Calculated properties

According to r2SCAN+rVV10, a (100)-oriented CuAu-type In0.5Ga0.5As surface (GaAs termination above InAs, from the bulk band edges) has a surface ionisation energy of 5.1 eV.

According to GGA-PBEsol, a two-dimensional crystal of TaMoSe3Te has an ionisation energy of 5.2 eV.

According to HSE, a (10-1)-oriented Na2CaP2S6·8H2O surface [C2/c] (4 H termination above S, from the bulk band edges) has a surface ionisation energy of 6.1 eV.

At the r²SCAN level, a (010)-oriented Sr3CaTi4O12 surface [Pm] shows a surface ionisation energy of 4.3 eV.